Calculated properties

At the DFT (r2SCAN) level, Al$_2$BiP (space group I$\bar{4}$2d) shows a non-SOC r2SCAN band gap of 1.19 eV. According to DFT (r2SCAN), Bi$_2$SnS$_4$ (space group C2/m) has a non-SOC r2SCAN band gap of 0.83 eV. Experimentally, Bi2SnS4 (hexagonal) has a band gap of 0.54 eV. According to DFT (r2SCAN), paraelectric LN has a non-SOC r2SCAN band gap of 2.97 eV. Experiment gives LiNbO3 (trigonal, R3c) a band gap of 4.0 eV. At the DFT (r2SCAN) level, CsRbSiTeSe$_2$ (space group C2/m) shows a non-SOC r2SCAN band gap of 2.02 eV.